DFT results

crystal & space group & theory & result \\
\hline
Hf$_3$Co$_2$Zn$_3$ & P$\bar{6}$2m & DFT-r2SCAN & energy above the convex hull 55 meV per atom; cohesive energy of the solid 4.39 eV atom⁻¹; Fermi-level density of states 0.62 per eV per atom; γ$_{band}$ 11.76 mJ/(mol K²); ρ$_{calc}$ 10.92 g/cc; formation energy per atom including spin-orbit coupling -0.277 eV atom⁻¹ \\
ZnNiTe & R3m & r2SCAN+rVV10 & energy above the convex hull 73 meV per atom; cohesive energy of the solid 3.31 eV atom⁻¹; Fermi-level density of states 0.56 per eV per atom; γ$_{band}$ 3.93 mJ/(mol K²); ρ$_{calc}$ 7.18 g/cc; formation energy per atom including spin-orbit coupling -0.278 eV atom⁻¹ \\
Mg3MnPd12 & P4/mmm & DFT-r2SCAN & energy above the convex hull 8 meV per atom; cohesive energy of the solid 4.03 eV atom⁻¹; Fermi-level density of states 0.91 per eV per atom; γ$_{band}$ 34.2 mJ/(mol K²); ρ$_{calc}$ 9.66 g/cc \\
Ca2LaYSe4 & P2/m & r2SCAN+rVV10 & energy above the convex hull 46 meV per atom; cohesive energy of the solid 5.18 eV atom⁻¹; Fermi-level density of states 0.40 per eV per atom; γ$_{band}$ 7.44 mJ/(mol K²); ρ$_{calc}$ 5.04 g/cc \\
FeCo$_5$Zn$_2$B$_2$ & P4/mbm & DFT-r2SCAN & energy above the convex hull 141 meV per atom; cohesive energy of the solid 4.40 eV atom⁻¹; Fermi-level density of states 0.45 per eV per atom; γ$_{band}$ 10.5 mJ/(mol K²); ρ$_{calc}$ 8.19 g/cc \\
NpIr$_5$P$_2$ & Immm & DFT-r2SCAN & energy above the convex hull 0.0 meV per atom; cohesive energy of the solid 6.55 eV atom⁻¹; Fermi-level density of states 0.28 per eV per atom; γ$_{band}$ 5.20 mJ/(mol K²); ρ$_{calc}$ 16.89 g/cc; formation energy per atom including spin-orbit coupling -0.681 eV atom⁻¹ \\
BaSrAgSn & F$\bar{4}$3m & DFT-r2SCAN & energy above the convex hull 108 meV per atom; cohesive energy of the solid 3.00 eV atom⁻¹; Fermi-level density of states 0.69 per eV per atom; γ$_{band}$ 6.48 mJ/(mol K²); ρ$_{calc}$ 5.52 g/cc; formation energy per atom including spin-orbit coupling -0.510 eV atom⁻¹ \\
BaPd$_2$GaSn & P4/nmm & DFT-r2SCAN & energy above the convex hull 58 meV per atom; cohesive energy of the solid 3.97 eV atom⁻¹; Fermi-level density of states 0.61 per eV per atom; γ$_{band}$ 7.25 mJ/(mol K²); ρ$_{calc}$ 7.76 g/cc; formation energy per atom including spin-orbit coupling -0.704 eV atom⁻¹ \\